Calculated properties

[DFT-r2SCAN] InBa2SbO6 [Fm-3m, cubic]: conventional cell volume = 570.9 Å³, number of formula units Z = 4, volume per atom = 14.27 Å³
[MACE-MPA-0 (machine-learned potential)] Al5CuAgRh [P3m1, trigonal]: conventional cell volume (8 atoms) = 125.9 Å³
[DFT-PBEsol] Zn4SeTe3 [I-42m, tetragonal]: conventional cell volume = 421.6 Å³, number of formula units Z = 2
[DFT-PBEsol] TiPbS3 [Pm-3m, cubic]: conventional cell volume (5 atoms) = 104.0 Å³